crystal; space group; case; functional; remark; specific surface energy [J/m²]
PtAu4Ag4 (001); I4/mmm, no. 139; 6.2 Å thick layer; HSE06 hybrid DFT; doubtful: it includes the strain energy of another functional's geometry; 1.01